We ran r2SCAN+rVV10 on C12H9ClN4O6 (No. 4) and found that its atomic volume is 10.1 Å³/atom. We ran r2SCAN+rVV10 on C6H4N10S2Zn (No. 15) (remark: without LO-TO splitting) and found that its highest optical phonon frequency at Γ is 3266 cm^-1. We ran DFT (r2SCAN) on zirconium ruthenium oxide (Zr3RuO) (No. 63) and found that its bulk modulus is 167 GPa. We ran DFT (r2SCAN) on the Sr-In compound Sr3In8 (No. 71) and found that its average Bader charge of Sr is 1.40 e and its average Bader charge of In is -0.53 e.